First-principles data

Crystal; Symmetry; Case; Functional; Result
LiBa3N; P63/mmc; -; DFT-PBE; cell volume per atom 40.6 Å³ per atom
NaRuBrF₅; P1̄; -; r²SCAN+rVV10; "theoretical density 3.80 g/cm^3; cohesive energy per atom 3.76 eV/atom"
BaAu₂Pb₂; P4/nmm; spin polarisation off; DFT (r2SCAN); cell volume per atom 28.6 Å³ per atom
KSnGeH; P3m1; -; DD-RSH-CAM with spin-orbit coupling; calculated Eg 1.01 eV